With r2SCAN, we obtain for Cs4 Cu1 O2 Rb1 Te1 in P4/mmm, no. 123 a lowest zone-center optical phonon frequency (negative if imaginary) of 28.96 1/cm. Calculations on Cu2InGaTe4 in I-42m (+1.5% biaxial strain in the (001) plane, other dimensions held) with r2SCAN yield a lowest zone-center optical phonon frequency (negative if imaginary) of 53.17 1/cm. Calculations on CsKOsO4 in I-4 (on the lattice of CsRbOsO4) with r2SCAN yield a lowest zone-center optical phonon frequency (negative if imaginary) of 56.72 1/cm, an average high-frequency dielectric constant of 2.314 and a n$_{∞}$ (orientational average) of 1.521. Calculations on Al3 As1 P1 Sb1 in P3m1, no. 156 with PET-OMat-S (machine-learned potential) yield a lowest zone-center optical phonon frequency (negative if imaginary) of 52.82 1/cm, an isotropic average of the lattice thermal conductivity tensor at 300 K of 24.54 W m-1 K-1, a lattice thermal conductivity κ$_{⊥}$ (normal to c) at 300 K of 28.54 W m-1 K-1, a lattice thermal conductivity κ$_{L}$ along c at 300 K of 16.54 W m-1 K-1 and a κ$_{l}$,avg (300 K, no isotope scattering) of 24.83 W m-1 K-1. With r2SCAN, we obtain for Mg1 O5 Ti1 Zr1 in Cmc2$_{1}$, no. 36 (under an applied pressure of 8 GPa) a lowest zone-center optical phonon frequency (negative if imaginary) of 104.1 1/cm, an average high-frequency dielectric constant of 4.165 and a n$_{∞}$ (orientational average) of 2.041. With PBEsol, we obtain for Al2 Co3 Si1 in P4/mmm, no. 123 a lowest zone-center optical phonon frequency (negative if imaginary) of 153.8 1/cm. With PET-OMAD-S (machine-learned potential), we obtain for Au1 Ba2 P1 in R-3m, no. 166 a lowest zone-center optical phonon frequency (negative if imaginary) of 57.42 1/cm, an isotropic average of the lattice thermal conductivity tensor at 300 K of 1.217 W m-1 K-1, a lattice thermal conductivity κ$_{⊥}$ (normal to c) at 300 K of 1.301 W m-1 K-1, a lattice thermal conductivity κ$_{L}$ along c at 300 K of 1.051 W m-1 K-1 and a κ$_{l}$,avg (300 K, no isotope scattering) of 1.218 W m-1 K-1. With rVV10, we obtain for C4Te6 in P21/c (at 8 GPa) a lowest zone-center optical phonon frequency (negative if imaginary) of 32.35 1/cm. Calculations on B2 C1 Te1 in I-42d, no. 122 with PBEsol yield a lowest zone-center optical phonon frequency (negative if imaginary) of 173.1 1/cm. With SevenNet-0 (machine-learned potential), we obtain for C4 Si1 Ti1 V2 in P3m1, no. 156 (at the lattice parameters of TiMo$_{2}$SiC$_{4}$) (remark: doubtful: it relaxed to a cell whose proportions differ from the given one's by over 8%) a lowest zone-center optical phonon frequency (negative if imaginary) of 76.04 1/cm. Calculations on In5N2AsSb2 in Cm with PET-MAD-S 1.6 (machine-learned potential) yield a lowest zone-center optical phonon frequency (negative if imaginary) of 44.51 1/cm. With SevenNet-l3i5 (machine-learned potential), we obtain for Bi2 Cs2 Mg1 Sr1 in P-4m2, no. 115 a lowest zone-center optical phonon frequency (negative if imaginary) of 23.64 1/cm. With PBEsol, we obtain for ordered Cd$_{0.5}$Zn$_{0.5}$S$_{0.5}$Se$_{0.5}$ in Pmm2, no. 25 a lowest zone-center optical phonon frequency (negative if imaginary) of 59.45 1/cm. With rVV10, we obtain for ordered BiSbSe$_{0.5}$S$_{0.5}$Te$_{2}$ in P2/m, no. 10 a lowest zone-center optical phonon frequency (negative if imaginary) of 37.61 1/cm. With LDA, we obtain for SrRh2P2 in I4/mmm (on the lattice of BaRh2P2) a lowest zone-center optical phonon frequency (negative if imaginary) of 71.48 1/cm. With PBEsol, we obtain for C2 Rh1 Y1 in Amm2, no. 38 a lowest zone-center optical phonon frequency (negative if imaginary) of 159.7 1/cm, a λ$_{ep}$ of 0.278 and an electron MFP at 300 K of 8.002 nm. Calculations on B1 Co1 Zn1 in P4/nmm, no. 129 with PET-OMat-S (machine-learned potential) yield a lowest zone-center optical phonon frequency (negative if imaginary) of 98.85 1/cm. Calculations on C2 Hf1 Nb1 Ta1 in Imm2, no. 44 (+1% (001) biaxial strain) with MACE-MPA-0 (machine-learned potential) yield a lowest zone-center optical phonon frequency (negative if imaginary) of 106.3 1/cm. With SevenNet-l3i5 (machine-learned potential), we obtain for In2Al in I4/mcm (remark: doubtful: it relaxed to a cell whose proportions differ from the given one's by over 8%) a lowest zone-center optical phonon frequency (negative if imaginary) of 42.96 1/cm. Calculations on C1 Ca2 I2 N2 in C2/m, no. 12 with r2SCAN yield a lowest zone-center optical phonon frequency (negative if imaginary) of 51.04 1/cm, an isotropic average of the lattice thermal conductivity tensor at 300 K of 3.075 W m-1 K-1 and a κ$_{l}$,avg (300 K, no isotope scattering) of 3.080 W m-1 K-1. Calculations on B2 Ge1 O6 Pb1 in R-3, no. 148 (at the lattice parameters of CaB$_{2}$GeO$_{6}$) with HSE06 yield a lowest zone-center optical phonon frequency (negative if imaginary) of 111.4 1/cm. With PET-OMat-S (machine-learned potential), we obtain for B1 In1 Ta1 Ti2 in P4/mmm, no. 123 a lowest zone-center optical phonon frequency (negative if imaginary) of 104.0 1/cm. Calculations on Ir1 Li1 Se2 in P-3m1, no. 164 (at the lattice parameters of LiIrS$_{2}$) with r2SCAN yield a lowest zone-center optical phonon frequency (negative if imaginary) of 183.5 1/cm. Calculations on In1 Li1 P1 in P-3m1, no. 164 with PBEsol yield a lowest zone-center optical phonon frequency (negative if imaginary) of 56.12 1/cm. With r2SCAN, we obtain for Sc2InN3 in P-3m1 (+1% uniaxial strain along [0001]) a lowest zone-center optical phonon frequency (negative if imaginary) of 120.5 1/cm, an isotropic average of the lattice thermal conductivity tensor at 300 K of 13.11 W m-1 K-1, a lattice thermal conductivity κ$_{⊥}$ (normal to c) at 300 K of 14.53 W m-1 K-1, a lattice thermal conductivity κ$_{L}$ along c at 300 K of 10.28 W m-1 K-1 and a κ$_{l}$,avg (300 K, no isotope scattering) of 13.12 W m-1 K-1. Calculations on Ag1 Ta2 W2 in I4/mmm, no. 139 with MACE-MPA-0 (machine-learned potential) (remark: doubtful: it relaxed to a cell whose proportions differ from the given one's by over 8%) yield a lowest zone-center optical phonon frequency (negative if imaginary) of 66.71 1/cm. Calculations on SrTiPt2Al in I-4m2 with r2SCAN yield a lowest zone-center optical phonon frequency (negative if imaginary) of 103.6 1/cm. With PET-OMAD-S (machine-learned potential), we obtain for Ag7 Pd1 in Fm-3m, no. 225 a lowest zone-center optical phonon frequency (negative if imaginary) of 85.21 1/cm. With SOGGA, we obtain for Cl1 H4 K5 in Immm, no. 71 (at the lattice parameters of Rb$_{5}$H$_{4}$Cl) a lowest zone-center optical phonon frequency (negative if imaginary) of 31.92 1/cm, an average high-frequency dielectric constant of 2.661 and a n$_{∞}$ (orientational average) of 1.631. With rVV10, we obtain for C22H15F2O6P in P1 a lowest zone-center optical phonon frequency (negative if imaginary) of 22.39 1/cm. With HSE06, we obtain for L12 VPd$_{3}$ (remark: not the ground state; doubtful) a lowest zone-center optical phonon frequency (negative if imaginary) of 127.2 1/cm. With HSE06, we obtain for Mg2 Pd3 Sc1 in P4/mmm, no. 123 (+3% uniaxial deformation along [110]) a lowest zone-center optical phonon frequency (negative if imaginary) of 78.50 1/cm.